Computed values

We ran r²SCAN+rVV10 on C14H15BrINO2 [P-1, triclinic] and found that its mean atomic volume is 10 A^3/atom.
When Tm(OH)2Br [P21/m, monoclinic] is calculated with r²SCAN+rVV10 shifted to the HSE06 gap (remark: 4f levels left out), the lowest photon energy with direct absorption coefficient α_dir ≥ 1 μm⁻¹ is 5.82 eV, the computed absorption onset relative to the band gap is 0.54 eV, the lowest photon energy with direct absorption coefficient α_dir ≥ 10 μm⁻¹ is 6.19 eV, the direct absorption coefficient at 589 nm is 0.00 per μm and the maximum theoretical PV efficiency for a 0.5-micrometer-thick absorber (direct absorption only) is 0.0 %.
We ran r2SCAN on Ni6AlSn [P4/mmm] and found that its ρ × λ (worst axis) is 35.5 ×10⁻¹⁶ Ω m².
When SrCaSn [P21/m, monoclinic] is calculated with r2SCAN, the K0 is 32 GPa.
When C14H16N2 [P21/c] is calculated with r²SCAN+rVV10, the conduction-band effective mass 32° off the bc-plane normal is 2.8 m0, the electron effective mass along b is 4.5 m0 and the effective mass mn* for electrons 7° away from [101] is 5.1 m0.
We ran r2SCAN on TiTa4Mo [C2/m, monoclinic] and found that its plasma frequency is 5.85 eV, its root-mean-square Fermi velocity is 4.41 ×10⁵ m/s, its λ × ρ0 is 6.68 ×10⁻¹⁶ Ω m², its minimum plasma energy ħω_p is 4.89 eV, its ħω_p (max) is 6.85 eV and its resistivity × MFP along the best axis is 4.82 ×10⁻¹⁶ Ω m².
We ran r2SCAN on Sc3Ni8Bi [P3m1, trigonal] and found that its net spin moment is 0.0 μB per atom.
We ran r²SCAN with spin–orbit coupling on C17H12O4 [P-1, triclinic] and found that its hole-band spin splitting is 0.00 meV, its spin-splitting coefficient αVB is 0.00 eV Å, its conduction band spin-splitting energy is 0.00 meV and its conduction-band spin-splitting coefficient α is 0.00 eV Å.
We ran r²SCAN+rVV10 on a TaN(10-11) (P-62m)/CsPbF3(100) (Pm-3m) stack and found that its d_min (film–substrate) is 1.96 angstrom and its interface dipole Δ is 0.85 eV.
We ran r2SCAN on Cs2NbF7 [C2/c, monoclinic] and found that its hull distance is 21 meV atom⁻¹, its cohesive energy (E_coh) is 4.75 eV/atom and its density is 4.36 g/cm³.
When CsGaTe2 [I4/mcm, tetragonal] is calculated with r²SCAN+rVV10, the shear modulus μ is 12 GPa and the elastic modulus is 31 GPa.
As measured, Al2W3O12 (Pbcn) has a density of 5080 kg/m³. When orthorhombic aluminium tungstate is calculated with r2SCAN, the shear modulus μ is 42.1 GPa, the elastic modulus is 100 GPa, the Poisson's ratio (μ) is 0.19, the density is 5.06 g/cm³, the bulk modulus B is 51.6 GPa and the universal anisotropy index A^U is 0.38.